First-principles data

With r2SCAN+rVV10, we obtain for Sr6PdPt (Amm2) a conventional cell volume of 608.3 Å³ and a number of formula units Z of 2.